We ran r2SCAN+rVV10 with HSE06 band edges on F-43m GaAs(110) on Pnma SrTa2O6(100) and found that its valence band step from SrTa₂O₆ to GaAs is 4.40 eV and its conduction band step from SrTa₂O₆ to GaAs is 0.91 eV.

We ran r2SCAN+rVV10 with HSE06 band edges on the hexagonal WSe₂ (0001)/orthorhombic Ca₃SiO (110) heterojunction and found that its valence band step from Ca₃SiO to WSe₂ is -1.09 eV and its conduction band step from Ca₃SiO to WSe₂ is -0.224 eV.

We ran r2SCAN+rVV10 with HSE06 band edges on the tetragonal Pb₂ZrTiO₆ (100) [perovskite (110)]/orthorhombic Na₂S₅ (110) heterojunction and found that its valence band step from Na₂S₅ to Pb₂ZrTiO₆ is -1.03 eV.

We ran r2SCAN+rVV10 with dielectric-dependent hybrid r2SCAN band edges on the tetragonal MgGeAs₂ (001)/tetragonal AlInAs₂ (001) [zincblende (100)] heterojunction (remark: not checked against measurements) and found that its valence band step from AlInAs₂ to MgGeAs₂ is 0.03 eV and its conduction band step from AlInAs₂ to MgGeAs₂ is 0.12 eV.

When the hexagonal SrIn₂P₂ (0001)/hexagonal MoS₂ (0001) heterojunction is calculated with r2SCAN+rVV10 with HSE06 band edges, the valence band step from MoS₂ to SrIn₂P₂ is 0.41 eV and the conduction band step from MoS₂ to SrIn₂P₂ is -0.03 eV.

We ran r2SCAN+rVV10 with HSE06 band edges on the cubic MgTe₂ (110)/cubic AlAs (110) heterojunction and found that its valence band step from AlAs to MgTe₂ is 0.164 eV and its conduction band step from AlAs to MgTe₂ is -0.0740 eV.

When the orthorhombic AlGaN₂ (010) [wurtzite (10-10)]/orthorhombic MgSiN₂ (100) heterojunction is calculated with r2SCAN+rVV10 with HSE06 band edges, the valence band step from MgSiN₂ to AlGaN₂ is 0.28 eV and the conduction band step from MgSiN₂ to AlGaN₂ is -0.92 eV.

We ran r2SCAN+rVV10 with HSE06 band edges on the tetragonal Si₃Ge (112) [diamond structure (110)]/trigonal GeO₂ (10-10) heterojunction and found that its valence band step from GeO₂ to Si₃Ge is 3.86 eV and its conduction band step from GeO₂ to Si₃Ge is -0.75 eV.

We ran r2SCAN+rVV10 with HSE06 band edges on the cubic BN (110)/rhombohedral Sb₂Te₃ (0001) heterojunction and found that its valence band step from Sb₂Te₃ to BN is -3.08 eV and its conduction band step from Sb₂Te₃ to BN is 2.50 eV.

When Pnma Ca2SiO4(010) on I-42d CuBSe2(101) is calculated with r2SCAN+rVV10 with HSE06 band edges, the valence band step from CuBSe₂ to Ca₂SiO₄ is -3.88 eV and the conduction band step from CuBSe₂ to Ca₂SiO₄ is -0.30 eV.

We ran r2SCAN+rVV10 with HSE06 band edges on the rhombohedral CaSnO₃ (10-14)/tetragonal AlGaAs₂ (112) [zincblende (110)] heterojunction and found that its valence band step from AlGaAs₂ to CaSnO₃ is -3.14 eV and its conduction band step from AlGaAs₂ to CaSnO₃ is -0.09 eV.

When the orthorhombic Sr₃Sn₂O₇ (100)/cubic GaAs (110) heterojunction, coincidence cell 2 is calculated with r2SCAN+rVV10 with HSE06 band edges, the valence band step from GaAs to Sr₃Sn₂O₇ is -2.21 eV and the conduction band step from GaAs to Sr₃Sn₂O₇ is 0.612 eV.

When Pnma LaAsTe(001) on Fd-3m La2Zr2O7(110) is calculated with r2SCAN+rVV10 with HSE06 band edges, the valence band step from La₂Zr₂O₇ to LaAsTe is 3.24 eV and the conduction band step from La₂Zr₂O₇ to LaAsTe is -1.85 eV.

When the tetragonal InGaSb₂ (100) [zincblende (110)]/tetragonal CdZnTe₂ (100) [zincblende (110)] heterojunction is calculated with HSE06 (remark: not checked against measurements), the valence band step from CdZnTe₂ to InGaSb₂ is 0.80 eV and the conduction band step from CdZnTe₂ to InGaSb₂ is -0.62 eV.

When the tetragonal MgSiAs₂ (001)/tetragonal ZnSnAs₂ (100) heterojunction is calculated with r2SCAN+rVV10 with dielectric-dependent hybrid r2SCAN band edges (remark: not checked against measurements), the valence band step from ZnSnAs₂ to MgSiAs₂ is -0.56 eV and the conduction band step from ZnSnAs₂ to MgSiAs₂ is 0.79 eV.

When the tetragonal PrOBr (001)/orthorhombic BaSiO₃ (001) heterojunction is calculated with r2SCAN+rVV10 with HSE06 band edges (remark: 4f levels left out), the valence band step from BaSiO₃ to PrOBr is -1.19 eV and the conduction band step from BaSiO₃ to PrOBr is -2.27 eV.